{"formula": "Ti2BiSb3", "sg": "Fmm2", "xc": "DFT (r2SCAN)", "density of states within about 0.4 eV of the Fermi level [states/eV per atom]": 0.406}